Simulation summary

1. Ti₅Si₃N [P6₃/mcm]: r2SCAN meta-GGA mean net atomic charge of Ti from Bader analysis 1.33 e, mean net atomic charge of Si from Bader analysis -1.65 e, mean net atomic charge of N from Bader analysis -1.72 e
2. CaLaCu₂ [P6₃/mmc]: r2SCAN meta-GGA V_zz at the Ca nucleus 2.55 ×10²¹ V/m², calcium electric field gradient (EFG) asymmetry parameter 0.00, Ca NQCC (absolute value) 2.51 MHz, position of the highest-frequency peak in the calcium NQR spectrum 0.538 MHz, V_zz at the La nucleus -2.01 ×10²¹ V/m², lanthanum electric field gradient (EFG) asymmetry parameter 0.00
3. CaHfSiGeO7 [P1]: HSE06 hybrid DFT calculated density 5.082 g/cc, average nearest-neighbor distance 1.762 Å, a 4.770 Å, lattice parameter b 5.564 Å, lattice parameter c 5.561 Å, average distance from the Hf site to its 6 nearest neighbors 2.073 Å
4. ordered Cd₀.₇₅Zn₀.₂₅O [Pmn2₁]: r2SCAN + spin-orbit coupling (remark: The undoped crystal's own electrons and holes change the coefficient by 10 μV/K or more up to 10¹⁸ per cm³ at 300 K, up to 10¹⁹ at 600 K and up to 10²⁰ at 900 K, and the second set's often at heavier doping and lower temperature too. Those values, of which some even have their sign reversed, hang on the gap, and on giving electrons and holes the same relaxation time. r2SCAN usually makes a gap too narrow. HSE06 gives these bands a gap of 1.29 eV) intrinsic Seebeck coefficient at room temperature -375 uV/K, intrinsic Seebeck coefficient at 600 K -188 uV/K, intrinsic Seebeck coefficient at 900 K -139 uV/K
5. Ba₂CuInS₄ [P2₁/c]: r2SCAN meta-GGA ΔE_f -1.51 eV/atom
6. Nd2Zr2O7 [Fd-3m]: r2SCAN meta-GGA V_zz at the Zr nucleus 13.2 ×10²¹ V/m², zirconium electric field gradient (EFG) asymmetry parameter 0.00, Zr NQCC (absolute value) 56.4 MHz, position of the highest-frequency peak in the zirconium NQR spectrum 16.9 MHz
7. ZrPd₆Ga [P4/mmm]: r2SCAN meta-GGA (remark: metallic, and in good metals electrons carry most of the heat) ratio of bulk to shear moduli (K/G) 2.61, longitudinal speed of sound 5.00 km/s, shear-wave speed c_s 2.52 km/s, average speed of sound 2.82 km/s, Debye characteristic temperature 338 K, κ_min 0.90 W m-1 K-1
8. La₃PdSi₃ [Imm2]: r2SCAN meta-GGA nearest-neighbour Pd–Si distance 2.39 Å, closest Si–Si contact distance 2.50 Å, nearest-neighbour La–Si distance 3.15 Å